Simulation summary

With rVV10, we obtain for trigonal HfZrPtSe6 [P3m1] a density of states within about 0.4 eV of the Fermi level of 0.166 states/eV per atom.
Calculations on a neutral Y vacancy defect (VY) (next to 12 Mg and 4 Y) in trigonal CaMg8Y3 [P3m1] (36-atom supercell) with PBEsol yield a density of states within about 0.4 eV of the Fermi level of 0.947 states/eV per atom.
Calculations on rhombohedral Ni6MnBi [R-3m] (m/n superlattice, m = 2, n = 2) with HSE06 yield a density of states within about 0.4 eV of the Fermi level of 0.167 states/eV per atom, a spin polarisation near the Fermi level of 26.14 % and a largest spin moment on one atom of 3.962 μB.
Calculations on hexagonal HfZrVN3 [P6_3mc] with PBEsol yield a density of states within about 0.4 eV of the Fermi level of 0.344 states/eV per atom, a shear modulus (Hill average) of 153.8 GPa, a Young's modulus (Hill average) of 390.2 GPa, an elastic constant C11 of 506.6 GPa, an elastic constant C12 of 148.5 GPa and an elastic constant C13 of 165.4 GPa.
Calculations on monoclinic TaPt2Se4STe [Cm] with r2SCAN+D3(BJ) yield a density of states within about 0.4 eV of the Fermi level of 0.312 states/eV per atom and an energy of mixing from TaPt2Se5Te and TaPt2S5Te in the Cm structure of 4.680 meV/atom.
With r2SCAN, we obtain for hexagonal MgLaPd [P-62m] a density of states within about 0.4 eV of the Fermi level of 0.715 states/eV per atom.
With optB88-vdW, we obtain for triclinic Ga6N2P2BiSb [P1] a density of states within about 0.4 eV of the Fermi level of 0.168 states/eV per atom.
With SOGGA, we obtain for AgCu [P4mm] a density of states within about 0.4 eV of the Fermi level of 0.282 states/eV per atom.
Calculations on orthorhombic Pd6AuCu2Sn3 [Pmmm] (-2.25% biaxial strain parallel to (010)) with r2SCAN+SOC yield a density of states within about 0.4 eV of the Fermi level of 0.434 states/eV per atom.
Calculations on Co6NiPd [Pm] with r2SCAN yield a density of states within about 0.4 eV of the Fermi level of 0.783 states/eV per atom, a spin polarisation near the Fermi level of -66.81 % and a largest spin moment on one atom of 1.950 μB.
With HSE06, we obtain for a neutral B interstitial in Ca3Mg2Ag [C2/m] (36-atom cell) a density of states within about 0.4 eV of the Fermi level of 0.590 states/eV per atom.
Calculations on Pb replacing Ga (PbGa) in orthorhombic In3GaTe4 [Cmmm] (1/4 substitution) with vdW-DF2 yield a density of states within about 0.4 eV of the Fermi level of 0.440 states/eV per atom.
With r2SCAN, we obtain for rhombohedral Pd3O8 [R-3] a density of states within about 0.4 eV of the Fermi level of 0.461 states/eV per atom.
Calculations on tetragonal Sc4AsPSb2 [P4/mmm] with mBEEF yield a density of states within about 0.4 eV of the Fermi level of 0.130 states/eV per atom.
With LDA, we obtain for Mg replacing Al (MgAl) in L12 TiAl3 [Pm-3m] (1/24 substitution) a density of states within about 0.4 eV of the Fermi level of 0.559 states/eV per atom.
Calculations on Ag replacing Pd (AgPd) (5-fold site) in orthorhombic Sr2Pd3AlSi4 [C222] (1/9 substitution) with MVS yield a density of states within about 0.4 eV of the Fermi level of 0.350 states/eV per atom.
Calculations on trigonal TiCr5Se6 [P-31m] with PBEsol+SOC (remark: doubtful) yield a density of states within about 0.4 eV of the Fermi level of 0.705 states/eV per atom, a largest spin moment on one atom of 3.240 μB and a largest orbital moment on one atom, in size of 0.017 μB.